crystal  space group  case  theory  remark  workfunction [eV]
cubic intermetallic VAl10  Fd-3m  (111) facet, terminated by 3 Al over 3 Al and 6 Al  r2SCAN meta-GGA  -  4.52
hexagonal intermetallic LaAg2Al3  P6/mmm  (11-21) facet  r2SCAN meta-GGA  -  4.03
orthorhombic intermetallic CaPtAl  Pnma  (112) facet  r2SCAN meta-GGA  -  3.41
NbSeTe  -  sheet  rev-vdW-DF2  doubtful  5.23
orthorhombic Sc3Se2S  Immm  (100) facet, 7.5 Å thick film  DFT (PBEsol)  -  3.32
tetragonal Cu2PSe4  I-42m  (101) facet, 9.7 Å thick film  r2SCAN meta-GGA  -  5.52
tetragonal intermetallic La2RhBi4  P-4m2  (101) facet, terminated by Bi over RhBi  r²SCAN+rVV10  -  4.39
trigonal Ti9SnS16 (titanium tin sulfide)  P-3m1  (0001) facet  r2SCAN meta-GGA  -  4.38
tetragonal intermetallic Y2PdAl8  P4/mmm  (113) facet, terminated by 2 Al over YAl  r2SCAN meta-GGA  -  4.22
cubic intermetallic LiRuIn2  Fm-3m  (111) facet, terminated by Li over In  r2SCAN meta-GGA  -  2.88
monoclinic Ti7P4 (titanium phosphide)  C2/m  (001) facet, terminated by Ti over TiP  r2SCAN meta-GGA  -  3.55
tetragonal intermetallic Ba2MgAu  P4/mmm  (110) facet, 8.5 Å thick film  r2SCAN meta-GGA  -  2.38